First-principles data

Crystal, Symmetry, Case, Method, Remark, Result
monoclinic SrCuInSe3, "P2_1/m, monoclinic", -, r2SCAN+rVV10, -, mh* along b 0.36 m₀; hole effective mass at 2° from the a axis 16 m₀
orthorhombic C3H10Cl2N2Pd, "Pbcm, orthorhombic", -, r2SCAN+rVV10, -, number of 2p electrons per nitrogen atom in filled states 3.9; mean energy of the filled nitrogen 2p states measured from the valence band edge -6.59 eV; number of 1s electrons per hydrogen atom in filled states 0.6; mean energy of the filled hydrogen 1s states measured from the valence band edge -6.08 eV; number of 4d electrons per palladium atom in filled states 8.8; mean energy of the filled palladium 4d states measured from the valence band edge -2.02 eV
monoclinic BaGa4O7, "C2/c, monoclinic", temperature: 300, Boltzmann equation in r2SCAN, -, "κl,avg at room temperature (r²SCAN) 4.68 W m⁻¹ K⁻¹; r2SCAN BTE phonon thermal conductivity κph in the direction of poorest heat conduction at room temperature 3.87 W m⁻¹ K⁻¹; κL,max/κL,min at room temperature (r2SCAN, BTE) 1.62; mean ratio of phonon line width to phonon frequency at room temperature (DFT-BTE, r2SCAN) 1.90 %; off-diagonal fraction κOD/κL at room temperature (BTE, r2SCAN) 8.23 %"
rhombohedral BiInTe2, "R-3m, rhombohedral", -, "self-consistent phonons (a learned potential corrected by r2SCAN+rVV10, on DFT's structure as the potential relaxed it when warm)", -, SCPH phonon free energy at room temperature using a machine-learned potential corrected to r2SCAN -84.4 meV atom⁻¹; anharmonicity measure σ at room temperature from SCPH with an r2SCAN+rVV10-corrected potential 0.333
orthorhombic Zn3MnVN4, "Cmc2_1, orthorhombic", -, r2SCAN, -, largest atomic magnetic moment 3.41 Bohr magnetons; μ_0M_s 0.05 T; abs(P(EF)) 3 %; magnetic energy difference ΔE = E_other − EFM (lowest-energy other order) -129.4 meV per magnetic atom
rhombohedral Zr2MnIr3, "R-3m, rhombohedral", -, r2SCAN, -, compression modulus 220 GPa
tetragonal PbBe4SSe4, "I-4m2, tetragonal", at the lattice parameters of CdBe4SSe4, r2SCAN, without LO-TO splitting, highest-frequency Γ mode without LO–TO splitting 601 1/cm
tetragonal Nd5CuTe4, "I4/m, tetragonal", "neutral Te vacancy, Te-rich chemical potentials", r2SCAN+rVV10, -, E_form 4.4 eV
ZrSe2, P-3m1, "temperature: 600, bands: hse06, carriers: electrons, doping: 19", r2SCAN's bands fitted to HSE06's (with spin-orbit coupling), -, band gap used in the calculation (HSE06 with spin-orbit coupling) 0.42 eV
orthorhombic CuCoSnS4, "Imma, orthorhombic", -, r2SCAN, -, shortest Cu–S bond length 2.29 Å; shortest Co–S bond length 2.30 Å; shortest Sn–S bond length 2.53 Å
triclinic Rb2PbO2, "P-1, triclinic", -, r2SCAN+rVV10, -, stiffness matrix element C24 -1.8 GPa; stiffness matrix element C25 0.6 GPa; stiffness matrix element C26 0.2 GPa; stiffness matrix element C34 5.3 GPa; stiffness matrix element C35 0.7 GPa; stiffness matrix element C36 -0.9 GPa
tetragonal SrMg9Ga2, "I4_1/amd, tetragonal", -, r2SCAN, -, bandwidth of hyperbolic dispersion 0.00 eV; interband ε2 averaged over 800–2500 nm 66
tetragonal MgBeSn2As4, "I-4, tetragonal", -, HSE12s, -, volume 25 A^3/atom
rhombohedral RbIn2PuBr6, "R3, rhombohedral", -, r2SCAN+U, -, average Bader charge of Rb 0.86 e; average Bader charge of In 0.75 e; average Bader charge of Pu 1.95 e; average Bader charge of Br -0.72 e
rhombohedral LiCuF2, "R-3m, rhombohedral", -, mBEEF, -, volume 11 A^3/atom
rhombohedral BiSiSe3, "R-3, rhombohedral", -, HSE06+SOC, -, intrinsic σ/τ at 600 K 0.0024 ×10¹⁸ per Ω m s; intrinsic σ/τ at 900 K 0.046 ×10¹⁸ per Ω m s
tetragonal LaZnPO, "P4/nmm, tetragonal", -, r2SCAN, -, average Bader charge of La 2.03 e; average Bader charge of Zn 0.60 e; average Bader charge of P -1.29 e; average Bader charge of O -1.34 e
cubic TbCu4In, "F-43m, cubic", "substitutional Ag impurity at the Cu site, site fraction 1/16", PBEsol, -, substitution energy E_sub 0.2 eV
MgZn4S5, P3m1, "N on S's site, site 1a at 0 0 0.13", r2SCAN with HSE06 band edges, further charges may be stable, transition level ε(0/−1) measured from the VBM 0.57 eV; transition level ε(0/−1) measured down from the CBM 2.88 eV
cubic Ba2LaPtO6, "Fm-3m, cubic", -, r2SCAN, -, DOS(EF) 0.49 per eV per atom
hexagonal V4GeC2As(0001) surface, "P-6m2, hexagonal", "outermost layer a half layer of As, subsurface V", r2SCAN, -, mean tensile surface stress (τ11 + τ22)/2 5.4 N/m
tetragonal NiInAtO6, "P4_2nm, tetragonal", -, r2SCAN+U, -, energy above the ground-state hull 82 meV atom⁻¹; mass per unit volume 7.24 g cm⁻³; formation energy with SOC -0.840 eV per atom
tetragonal CuAl3P2Se2, "P-4m2, tetragonal", -, HSE06, -, calculated bandgap energy 1.9 eV
cubic Ra2CmRuO6, "Fm-3m, cubic", -, r2SCAN shifted to the HSE06 gap, -, refractive index in the long-wavelength limit 2.51; optical dielectric constant 6.30; refractive index at a wavelength of 589 nm 2.65; energy at which direct absorption first reaches 1 per micrometre 1.79 eV; calculated E_onset − Eg 0.19 eV; energy at which direct absorption first reaches 10 per micrometre 1.87 eV